First-principles data

Compound; Space group; Method; Result
Cs2Pd3Se4; Fmmm; r²SCAN+rVV10; "cell volume V 1015 Å³; number of formula units Z 4"
LaAu₃Zn₅; P6₃/mmc; r2SCAN meta-GGA; cell volume (Z = 2) 332.3 Å³
Y₂HfO₅; C2/c; r2SCAN meta-GGA; "volume of the conventional unit cell 434.9 Å³; number of formula units Z 4; volume per atom 13.59 Å³"
CeIr₃; R3̄m; PET-OMat-S (machine-learned potential); unit cell volume (hexagonal axes, 36 atoms) 650.5 Å³
V₅MnFe₄; P4/mmm; SevenNet-0 (machine-learned potential); "unit cell volume 119.2 Å³; number of formula units Z 1"
Mo₄VCo₅; P4/mmm; DFT (PBEsol); "unit cell volume (Z = 1) 122.6 Å³; volume per atom 12.26 Å³"
TaFe₂; I4/mmm; r2SCAN meta-GGA; "conventional cell volume 81.66 Å³; number of atoms in the cell 6; volume per atom 13.61 Å³"
LiBSe₂; I4̄2d; r2SCAN meta-GGA; "unit cell volume 283.9 Å³; number of atoms in the cell 16"
ordered Mg₀.₅Hg₀.₅S; R3m; r²SCAN+rVV10; unit cell volume (hexagonal axes, 12 atoms) 260.2 Å³
L12 tantalum trialuminide; -; PET-OMAD-S (machine-learned potential); cell volume (Z = 1) 62.54 Å³
Zr4Ti4Ag3Hg; I4mm; r²SCAN+SOC; unit cell volume (24 atoms) 464.4 Å³
La2CuZn4Si3; P-4m2; r2SCAN meta-GGA; "cell volume V 183.1 Å³; number of atoms in the cell 10"
Sc3InN4; C2/m; PET-OMat-S+D3(BJ) (machine-learned potential); volume of the unit cell (16 atoms) 185.4 Å³
SnGe2O6; C2; DFT (PBEsol); "unit cell volume 264.0 Å³; number of formula units Z 2; volume per atom 14.67 Å³"
MgB₂C₆; P3̄1m; r2SCAN meta-GGA; "unit cell volume 508.7 Å³; number of formula units Z 6"
CsBiIn2Br6; R3; HISS; "volume of the conventional unit cell (hexagonal axes) 1281 Å³; number of formula units Z 3"
Sr₂CdBi₂; Cmc2₁; optB88-vdW; cell volume V (20 atoms) 722.6 Å³
Sc₂NiSb; Amm2; r2SCAN meta-GGA; "unit cell volume (8 atoms) 160.7 Å³; volume per atom 20.09 Å³"
YInN2; P4/mmm; DFT (PBE); "cell volume V 56.15 Å³; number of formula units Z 1"
GaAl₅Sb₅As; Cm; optB88-vdW; "unit cell volume 700.5 Å³; number of formula units Z 2"
CsCl-type LiPd; Pm3̄m; SevenNet-l3i5 (machine-learned potential); "unit cell volume (2 atoms) 27.06 Å³; volume per atom 13.53 Å³"
HfSiC₂; P6₃mc; PET-OMAD-S (machine-learned potential); volume of the conventional unit cell (Z = 4) 208.8 Å³
Cd₄Hg₄Te₇Se; P3m1; Stillinger-Weber (force field); "unit cell volume 528.3 Å³; number of formula units Z 1"
MoZrCN; P4/mmm; DFT (PBEsol); "cell volume 44.17 Å³; number of atoms in the cell 4"